DFT results

ErMn2Ge2 in I4/mmm by DFT-r2SCAN => shortest Ge–Ge distance 2.49 Å, Mn–Ge nearest-neighbor distance 2.50 Å, Er–Ge nearest-neighbor distance 3.12 Å
C14H12N2O6 in P21/c by r²SCAN+rVV10 => formation energy -0.16 eV/atom
rhombohedral Sc8C3OSe3 in R-3m, No. 166 by DFT-r2SCAN (remark: metallic, and in good metals electrons carry most of the heat) => B/G 1.43, P-wave velocity VP 7.17 km/s, shear-wave speed cs 4.31 km/s, mean sound velocity vm 4.77 km/s, θD 557 K, minimum lattice contribution to the thermal conductivity 1.4 W/m-K
monoclinic Sc7Ti2TaN10 in C2/m, No. 12 by r²SCAN, for the best-conducting or the mean polarisation => ħω_p of the lowest plasmon (most conductive polarisation or polarisation average) 2.01 eV
Zn2GeSiAs4 in I-42m, at 300 K by DFT-r2SCAN => frequency ω at which the normalized cumulative κL reaches 50% 50 1/cm, frequency ω at which the normalized cumulative κL reaches 90% 107 1/cm
Mg3Cd3Pt4Au2 in I4/mmm by PET-OMat-S (machine-learned potential) => bulk modulus B0 113 GPa
rhombohedral Ga6AlAs6Sb in R3m, No. 160 by PET-OMat-S+D3(BJ) (machine-learned potential) => volume 23.7 A^3/atom
NaMgF3 in Pnma, (001) surface by DFT-r2SCAN => E_surf 0.79 J/m2
monoclinic K2YUS4 in P2/m, No. 10 by r²SCAN+rVV10 => density of states at the Fermi energy 0.098 per eV per atom
SmAsO4 in I41/a, at 300 K by DFT-r2SCAN => κ_lat (a axis) 9.9 W/m-K, lattice thermal conductivity along the b axis 9.9 W/m-K, lattice part of the thermal conductivity along c 7.1 W/m-K
orthorhombic CsNO2 in Imm2, No. 44 by AM05 => lowest optical-branch frequency at the BZ center (negative for an imaginary mode) 64.37 1/cm
tetragonal Al2S2Se in I4_1md, No. 109 by PET-OMAD-S (machine-learned potential) => formation energy -0.98 eV/atom
trigonal Ba3MnSb2O9 in P-3m1, No. 164 by r²SCAN+U => rms atomic displacement of barium per Cartesian direction at 0 K 0.035 Å, rms atomic displacement of manganese per Cartesian direction at 0 K 0.041 Å, rms atomic displacement of antimony per Cartesian direction at 0 K 0.028 Å, rms atomic displacement of oxygen per Cartesian direction at 0 K 0.061 Å
Cs4RuO4 in C2/m by r²SCAN+rVV10 => C11 49.1 GPa, C12 27.0 GPa, C13 20.9 GPa, C22 73.7 GPa, C23 15.9 GPa, C33 56.4 GPa
tetragonal Pt2Sn in I4/mmm, No. 139 by DFT-r2SCAN => interband ε2 at 3 eV 11, interband ε2 at 5 eV 6.0
tetragonal Ag2BeCl4 in I-42m, No. 121 by r²SCAN+rVV10 => conduction-band density-of-states effective mass 0.41 m₀, effective density of states in the conduction band at 300 K 6.5e+18 cm⁻³, energy of the next conduction band above the lowest one 2.39 eV, hole mass 2.7 m₀, hole DOS effective mass 7.0 m₀, effective valence band density of states (300 K) 4.6e+20 cm⁻³
trigonal Cs3Ca2CdF9 in P-3m1, No. 164 by DFT-HSE06 => theoretical smallest direct band-gap energy Eg,dir 7.93 eV, theoretical SOC-corrected band gap 7.82 eV
amorphous In95Ga5 oxide by r²SCAN+rVV10 (remark: a learned potential made the glass) => ion-clamped dielectric constant 4.49, static dielectric constant κ 16.7
PtGeSeS2 in C2/m by HSE06+SOC => undoped Seebeck coefficient along the best-conducting direction at 900 K -556 μV/K, intrinsic Seebeck coefficient along the second most conductive axis at 900 K -331 μV/K, S (undoped, third-best conducting axis, 900 K) -455 μV/K
monoclinic Ba2In2O5 in C2/c, No. 15 by r²SCAN shifted to the HSE06 gap => theoretical absorption edge offset above Eg 0.53 eV, direct absorption onset at α = 10 μm⁻¹ 3.83 eV, 589 nm absorption coefficient due to k-conserving transitions 0.013 per μm, maximum theoretical PV efficiency for a 0.5-micrometer-thick absorber (direct absorption only) 8.9 %
tetragonal Ir2AuBe3 in P4/mmm, No. 123 by DFT-r2SCAN => worst-axis ρ0λ 20.6 ×10⁻¹⁶ Ω m²
monoclinic YAl3N4 in Cm, No. 8, vacancy on the yttrium sublattice (V_Y), in the growth that favours it most by r²SCAN with HSE06 band edges (remark: further charges may be stable) => formation energy at the VBM for charge state +1 1.63 eV, formation energy at the VBM for charge state 0 2.97 eV, formation energy at the VBM for charge state -1 5.26 eV, formation energy at the VBM for charge state -2 8.26 eV, formation energy at the VBM for charge state -3 11.30 eV
tetragonal NaAuC2 in P4/mmm, No. 123 by DFT-HSE06 => theoretical energy band gap 1.79 eV
monoclinic Ba2Ni5Ge4 (100) surface in C2/m, No. 12, Ba termination above Ni by DFT-r2SCAN => E_surf 1.07 J/m2
LaTc4Ge2 in Cmmm by DFT-r2SCAN => perceptual lightness L* 78, a* coordinate in CIELAB color space 0.00, b* coordinate in CIELAB colour space -4, colour coordinate C* (CIELAB) 4
kesterite Cu2MgSnSe4 (110) surface, Se termination above CuSn, from the bulk band edges by DFT-r2SCAN => surface electron affinity χ 4.98 eV
monoclinic NiCu5 in C2/m, No. 12 by DFT-r2SCAN => interband ε2 at 3 eV 9.0, interband ε2 at 5 eV 5.8
rhombohedral ordered ZnS0.25Se0.75 in R3m, No. 160 by DFT-r2SCAN (remark: without LO-TO splitting) => highest optical phonon frequency at Γ 315 1/cm
orthorhombic Cs2PbF5 in Immm, No. 71 by DFT-r2SCAN => Pb–F nearest-neighbor distance 2.23 Å, Cs–F nearest-neighbor distance 2.97 Å
ScCo4In in P63mc by DFT-r2SCAN => magnetization M 1.08 μB per atom
monoclinic Pb2TeO5 in C2/c, No. 15 by DFT-r2SCAN => maximum Pockels coefficient r_max 0.00 pm/V, largest product of the cubed refractive index and the Pockels coefficient 0.00 pm/V, largest n³r divided by the dielectric constant along the field 0.00 pm/V
SrGeTeO6 in P312, Te on Ge's site by DFT-HSE06 (remark: further charges may be stable) => trap level Et − Ev (+2/+1) 3.12 eV, trap depth Ec − Et (+2/+1) 2.01 eV, trap level Et − Ev (+1/0) 3.19 eV, trap depth Ec − Et (+1/0) 1.94 eV